DFT results

formula; symmetry; case; lab value; method; remark; result
NiAuZn2; P4/mmm; -; -; r2SCAN meta-GGA; -; mean atomic volume 13.6 Å³ per atom
Al3NTe3; Imm2; -; -; r2SCAN+rVV10; -; net spin moment 0.00 μ_B/atom
K5PuO5; C2/c; -; -; r2SCAN+U; -; "hull distance 0.0 meV atom⁻¹; theoretical density 3.96 g/cm3"
Ni2Fe2Co3; R3m; -; -; MEAM (force field); -; bulk modulus B0 204 GPa
Cs2UBr5F; Cm; -; -; r2SCAN+U; -; "hull distance 23 meV atom⁻¹; theoretical density 4.43 g/cm3"
Li2Sn; Cmcm; -; -; r2SCAN meta-GGA; -; "plasma energy ħω_p 3.93 eV; RMS Fermi velocity 8.84 ×10⁵ m/s; ρ0λ product 30.8 ×10⁻¹⁶ Ω m²; minimum unscreened plasma frequency 0.96 eV; max. plasma freq. 5.78 eV; electrical resistivity times electron mean free path (ρ·λ) for transport along the best axis 15.7 ×10⁻¹⁶ Ω m²"
Li4FeO(PO4)2; C2/m; -; -; r2SCAN+U; -; "electric field gradient Vzz at Fe 1.27 ×10²¹ V/m²; (Vxx − Vyy)/Vzz at the Fe site 0.51"
Rb2PdI2Br4; I4/mmm; -; -; HSE06 + spin-orbit coupling; -; "undoped conductivity σ divided by scattering time τ at 600 K 0.0022 ×10¹⁸ per Ω m s; undoped conductivity σ divided by scattering time τ at 900 K 0.072 ×10¹⁸ per Ω m s"
LaSi2 deposited on InP(100); -; -; -; r2SCAN with HSE06 band edges; "this method failed a lab check: a barrier's change between two contacts on one III–V crystal; this method failed a lab check: a barrier's change between two nitrides or other such compounds on Si or Ge"; "electron injection barrier 0.32 eV; hole injection barrier 1.02 eV"
Pd6PtZn; Fm-3m; -; -; r2SCAN meta-GGA; -; "electric field gradient Vzz at Pd -0.97 ×10²¹ V/m²; (Vxx − Vyy)/Vzz at the Pd site 0.89; magnitude of the Pd quadrupole coupling constant 15.5 MHz; frequency of the uppermost Pd NQR line 4.19 MHz; electric field gradient Vzz at Pt 0.00 ×10²¹ V/m²; electric field gradient Vzz at Zn 0.00 ×10²¹ V/m²"
La3GaSi3; Imm2; -; -; r2SCAN meta-GGA; -; mean atomic volume 24.5 Å³ per atom
CdZn3Se4; Amm2; Li-for-Zn substitution, 2a site at x = 0, y = 0, z = 0.5, growth conditions giving the lowest defect formation energy; -; r2SCAN+rVV10 with HSE06 band edges; -; defect formation energy at mid-gap -0.08 eV
V(110) on SrHfO3(001) (orthorhombic perovskite structure); -; -; -; r2SCAN+rVV10 with HSE06 band edges; -; electron injection barrier 1.06 eV
K2NaGaAs2; Ibam; conduction electrons; -; r2SCAN + spin-orbit coupling; -; "peak relaxation-time-normalized power factor at 300 K 23 ×10¹⁰ W/(m K² s); peak relaxation-time-normalized power factor at 600 K 49 ×10¹⁰ W/(m K² s); peak relaxation-time-normalized power factor at 900 K 66 ×10¹⁰ W/(m K² s)"
Zn6SeO5; P31m; -; -; DFT (PBEsol); -; "highest Γ-point phonon frequency of the simulation cell 514.1 1/cm; energy relative to the composition-weighted average of ZnO and ZnSe in their P63mc forms 58.60 meV atom⁻¹"
Ti2W3Si4; P2_1/c; -; -; r2SCAN meta-GGA; -; (ρλ)_max (worst transport axis) 16.5 ×10⁻¹⁶ Ω m²
MgCo2B6; Immm; -; -; r2SCAN meta-GGA; -; density of states at the Fermi energy 0.19 per eV per atom
MnInAlTe4; I-4; -; -; r2SCAN+rVV10; -; net spin moment 0.00 μ_B/atom
Mg2Ir5AlB2; P4/mbm; -; -; r2SCAN meta-GGA; -; "magnitude of the Al quadrupole coupling constant 3.99 MHz; frequency of the uppermost Al NQR line 1.20 MHz; electric field gradient Vzz at B 0.27 ×10²¹ V/m²; magnitude of the B quadrupole coupling constant 0.269 MHz; frequency of the uppermost B NQR line 0.135 MHz"
Cs3NpSn2Te6; C2/m; -; -; r2SCAN+rVV10; -; "5p-projected electron count per Cs site in the occupied bands 6.0; barycentre of the filled part of the Cs 5p band referenced to the Fermi energy -9.12 eV; 6d-projected electron count per Np site in the occupied bands 2.4; 5f-projected electron count per Np site in the occupied bands 4.0; barycentre of the filled part of the Np 5f band referenced to the Fermi energy -1.21 eV; 5s-projected electron count per Sn site in the occupied bands 1.8"
BaGa4; I4/mmm; -; -; r2SCAN+rVV10; -; calculated energy band gap 0.00 eV
W3As4Se12(11-26) slab; P31m; -; -; r2SCAN+rVV10; may be polar; surface energy 0.53 J/m²
Cr2SiO4; Fddd; -; -; the RPA on the spins' coupling (on r2SCAN+U's orbitals); -; RPA ferromagnetic stabilization energy -176 meV per magnetic atom
CuBr2; C2/m; -; density 4.71 g/cm³ (293 K); r2SCAN+U+rVV10; -; "hull distance 0.0 meV atom⁻¹; theoretical density 4.94 g/cm3"